DFT results

Task: estimate the hybrid DFT (HSE06) result for 2Ha-TaSe2.
Answer: hole effective mass along the heaviest direction 2.9 m0, density of states effective mass of holes 4.0 m0 and valence band effective density of states Nv at room temperature 2e+20 cm⁻³

Q: What does hybrid DFT (HSE06) give for Sr3NiIrO6 [R-3c]?
A: The hole effective mass along the heaviest direction is 3.4 m0, the density of states effective mass of holes is 1.4 m0 and the valence band effective density of states Nv at room temperature is 4.4e+19 cm⁻³.